crystal  space group  theory  remark  result
In2Cr3O12 (indium chromium oxide)  Pbcn, #60  DFT (r2SCAN)  -  total magnetic moment per formula unit 0.00 μB
cubic spinel Cr2CuO4  -  WC  -  M_tot 5.00 μB per formula unit
Cu2CdSnO4  P-3m1  PW91  -  magnetic moment 0.00 μB per formula unit
beta-AgIO3  -  r2SCAN+rVV10  -  magnetic moment 0.00 μB/formula unit
intermetallic Mg2Ag3Ga  Cmmm, #65  DFT (r2SCAN)  -  magnetic moment per formula unit 0.00 μB
Mn4GaAlC4  C2/m  WC  not the ground state  total spin moment 8.99 μB per formula unit
intermetallic Cs3Ba5Au10Sn2  R-3m, #166  DFT (PBE)  -  magnetic moment per formula unit 0.00 μB
SrCaCo2O4 (strontium calcium cobalt oxide)  I4/mmm, #139  RPBE  another spin order may be lower  magnetic moment 4.04 μB per formula unit
cubic Laves phase Cr2Zr  -  r2SCAN0  -  total spin moment 0.2 μB per formula unit
Zn2SnO4(CO2)  R-3m  r2SCAN+rVV10  -  total spin moment 0.00 μB/formula unit
Ba6Hf3S13  P2  r2SCAN+rVV10  -  total spin moment per formula unit 0.00 μB
rhombohedral LaFeO3  R-3c  WC  other calculations of this phase find no net moment  total spin moment 3.57 μB/formula unit
C12H8Br2CoN4  Pnnm, #58  r2SCAN+rVV10  -  total magnetic moment per formula unit 3.00 μB
BaErAgSe3  Cmcm  r2SCAN+rVV10  4f moments left out  total magnetic moment per formula unit 0.00 μB
intermetallic CrAl4  Cm, #8  DFT (r2SCAN)  -  total magnetic moment per formula unit 0.00 μB
La3O4  Pnma  DFT (r2SCAN)  -  magnetic moment 0.00 μB per formula unit
LiNd2AgBi4  P-4m2  DFT (PBE)  another spin order may be lower  total magnetic moment 6.62 μB per formula unit
2H-MoTe2  P63/mmc, #194  DFT (r2SCAN)  -  magnetic moment 0.00 μB/formula unit
SnReSe4  P-3m1  TPSS  another spin order may be lower  total magnetic moment per formula unit 0.92 μB
KCuIn2S4 (potassium copper indium sulfide)  I-42m, #121  r2SCAN+rVV10  -  magnetic moment 0.00 μB/formula unit
Cu5Sc5O13 (copper scandium oxide)  P1, #1  DFT (r2SCAN)  -  total spin moment 0.00 μB per formula unit
K2MnVF6  Fm-3m  DFT (r2SCAN)  -  net magnetic moment 2.0 μB per formula unit
Cu2CdSiSe4  Pmn21  DFT (r2SCAN)  -  net magnetic moment 0.00 μB per formula unit
Fe3GaAl  R-3m  DFT (PBEsol)  -  M_tot 5.28 μB per formula unit